[PBE] A15 GaNb3: unit cell volume (Z = 2) = 139.0 Å³, volume per atom = 17.37 Å³
[r2SCAN] CsCl-type ThSb: conventional cell volume (2 atoms) = 58.20 Å³
[AM05] In2Na2S3Te (C2, No. 5): cell volume (16 atoms) = 471.1 Å³
[PET-OMat-S+D3(BJ) (machine-learned potential)] MoW2S3Se3 (Cm, No. 8): cell volume = 337.0 Å³, number of formula units Z = 2
[MACE-MPA-0 (machine-learned potential)] Al4Co5Ti (P4/mmm, No. 123): volume of the unit cell = 119.2 Å³, number of atoms in the cell = 10
[PBEsol] Cs4AuBr3 (Cmmm): volume of the unit cell (Z = 2) = 739.9 Å³, volume per atom = 46.24 Å³
[r2SCAN] NbTaAsP (Imm2, No. 44): conventional cell volume = 133.1 Å³, number of atoms in the cell = 8
[r2SCAN+D3] columbite-type Nb2NiO6: unit cell volume = 396.7 Å³, number of atoms in the cell = 36
[HSEsol] PdBi2 (C2/m, No. 12): unit cell volume = 143.0 Å³, number of atoms in the cell = 6, volume per atom = 23.84 Å³
[r2SCAN+rVV10] Pd2Se3 (Pmmn, No. 59): unit cell volume (10 atoms) = 237.2 Å³, volume per atom = 23.72 Å³
[vdW-DF3-opt2] rhombohedral GeTe: unit cell volume (hexagonal axes, 6 atoms) = 164.4 Å³
[PBEsol] Bi2InAlSc8N4 (Imm2, No. 44): volume of the unit cell = 536.9 Å³, number of formula units Z = 2, volume per atom = 16.78 Å³
[r2SCAN] Al2Ga3Sb5 (R3m, No. 160): unit cell volume (hexagonal axes) = 873.1 Å³, number of formula units Z = 3
[LDA] TiY3N4 (Pm): volume of the unit cell = 119.6 Å³, number of formula units Z = 1, volume per atom = 14.95 Å³
[r2SCAN+rVV10] CuK3Cl5 (Ibam, No. 72): unit cell volume (36 atoms) = 959.0 Å³
[PET-OMat-S (machine-learned potential)] PbSn2Si (R3m, No. 160): unit cell volume (hexagonal axes, Z = 3) = 407.5 Å³, volume per atom = 33.95 Å³